* monoclinic VRb3Br7 (Cm): r²SCAN+U+rVV10 magnetic moment 1.00 μB per formula unit
* orthorhombic Ge2As2Se (Cmc21): r²SCAN+rVV10 total moment μ_tot 0.00 μB per formula unit
* cubic FeCuRb2Cl6 (Fm-3m): r²SCAN+U+rVV10 total spin moment 0.00 μB per formula unit
* cubic In15NbAs16 (I-43m): r²SCAN+rVV10 (remark: the magnetic order is undecided) net magnetic moment 1.99 μB per formula unit